Simulation summary

hexagonal diamond Si (P6₃/mmc, hexagonal) / GFN1-xTB (tight binding) / unit cell volume: 88.09 Å³ / number of atoms in the cell: 4 / volume per atom: 22.02 Å³
Ga4 Mg1 Sr1 (P6/mmm, hexagonal) / r2SCAN / unit cell volume (6 atoms): 127.5 Å³
Ag3 Ca1 Li2 (P-3m1, trigonal) / r2SCAN / unit cell volume: 117.9 Å³ / number of atoms in the cell: 6
B3 Ba4 N6 Na1 (Im-3m, cubic) / r2SCAN / unit cell volume: 494.8 Å³ / number of formula units Z: 2 / volume per atom: 17.67 Å³
Hf2Zr2C (C2/m) / BEEF-vdW / unit cell volume (10 atoms): 192.0 Å³
Ge1 O4 Ti1 (Cmmm, orthorhombic) / r2SCAN / unit cell volume: 119.1 Å³ / number of formula units Z: 2 / volume per atom: 9.928 Å³
NaEuP2S6 (P-1) / r2SCAN / unit cell volume (Z = 2): 473.8 Å³ / volume per atom: 23.69 Å³
Ba1 Bi2 Mn2 (I4/mmm, tetragonal) / PBEsol / unit cell volume (10 atoms): 272.7 Å³ / volume per atom: 27.27 Å³
BaCaSi (P4/nmm) / r2SCAN / unit cell volume (6 atoms): 202.6 Å³
Sb2 Se2 Te1 (Cm, monoclinic) / vdW-DF3-opt1 / unit cell volume (10 atoms): 283.1 Å³
Cu1 K1 Te3 Zr1 (Cmcm, orthorhombic) / PBE / unit cell volume (24 atoms): 728.9 Å³
Ba5C2F2 (Cm) / r2SCAN / unit cell volume: 628.0 Å³ / number of atoms in the cell: 18
Ge2 Pb1 S1 Se2 (P-3m1, trigonal) / r2SCAN / unit cell volume (6 atoms): 141.1 Å³
Br32 Ca16 Cs15 I16 Ni1 (Cm, monoclinic) / r²SCAN0 / unit cell volume: 6272 Å³ / number of formula units Z: 2
Al1 In3 Sb4 (P3m1, trigonal) / r²SCAN+rVV10 / unit cell volume: 265.7 Å³ / number of formula units Z: 1
β-GeS₂ / r²SCAN+rVV10 / unit cell volume: 1240 Å³ / number of atoms in the cell: 48